Computed values

ZrScNi₇ (No. 8) by SevenNet-l3i5 (machine-learned potential) → min. optical phonon freq. at Γ (imag. as negative) 102.5 cm-1
shandite Rh₃Tl₂S₂ by r2SCAN → average atomic basin volume of rhodium from Bader analysis 16.3 Å3, average atomic basin volume of thallium from Bader analysis 21.2 Å3, average atomic basin volume of sulfur from Bader analysis 20.1 Å3
1T-TiTe₂ (No. 164) by r²SCAN+rVV10 → main component V_zz of the EFG tensor at Ti -2.76 ×10²¹ V/m², titanium electric field gradient (EFG) asymmetry parameter 0.00, abs(C_Q) for Ti 16.5 MHz, highest Ti NQR frequency 3.53 MHz, main component V_zz of the EFG tensor at Te -8.34 ×10²¹ V/m², tellurium electric field gradient (EFG) asymmetry parameter 0.00
SmHCl2 (R3m) by r²SCAN+rVV10 shifted to the HSE06 gap (remark: 4f levels left out) → E_onset (direct absorption, α = 1/μm) 5.32 eV, computed E_onset − E_g 0.00 eV, E_onset (direct absorption, α = 10/μm) 5.44 eV, direct optical absorption coefficient α at λ = 589 nm 0.00 per μm, ideal solar cell efficiency η (thickness L = 0.5 μm, direct absorption) 0.0 %
Pmc21 AlGaN2(010) [wurtzite (10-10)] on Pmn21 Cu3AsS4(110) by r²SCAN+rVV10 → ideal work of separation 1.03 J m⁻², shortest nearest-neighbour distance across the interface 1.76 Å, potential step due to the interface dipole -0.237 eV
YMg (No. 129) by r2SCAN → main component V_zz of the EFG tensor at Y -2.66 ×10²¹ V/m², yttrium electric field gradient (EFG) asymmetry parameter 0.18, main component V_zz of the EFG tensor at Mg -0.33 ×10²¹ V/m², magnesium electric field gradient (EFG) asymmetry parameter 0.05, abs(C_Q) for Mg 1.57 MHz, highest Mg NQR frequency 0.472 MHz
FePt4Ag (P4/mmm) by r2SCAN → mean Bader charge on iron atoms 0.86 e, mean Bader charge on platinum atoms -0.28 e, mean Bader charge on silver atoms 0.25 e
Si₀.₂₆₂Sn₀.₇₃₈O₂ (No. 136), randomly substituted solid solution by r2SCAN → mean atomic volume 10.9 Å³ per atom